DFT results

Q: What does r²SCAN give for the (100) surface of SrB4O7 (space group Pmn21) (ending in half a plane of SrO over B)?
A: The surface energy per unit area is 1.4 J/m2.

Q: What does r2SCAN + spin-orbit coupling give for holes in monoclinic Li2SnO3 (space group C2/c)?
A: The S (300 K, doping 1e+18 cm⁻³) is 792 uV/K, the S (300 K, doping 1e+19 cm⁻³) is 594 uV/K, the S (300 K, doping 1e+20 cm⁻³) is 396 uV/K and the S (300 K, doping 1e+21 cm⁻³) is 204 uV/K.

Q: What does r2SCAN+U give for BaCl5Pu (space group C2/c)?
A: The mean Bader atomic volume of barium is 28.2 Å3, the mean Bader atomic volume of plutonium is 20.7 Å3 and the mean Bader atomic volume of chlorine is 36.2 Å3.

Q: What does r2SCAN+rVV10 give for a MoxW1−xS2 (x = 0.5)/MoTe2 van der Waals heterostructure?
A: The binding energy between the layers is 17.48 meV/Å^2, the interlayer distance is 3.646 Å and the interfacial dipole is 0.091 eV.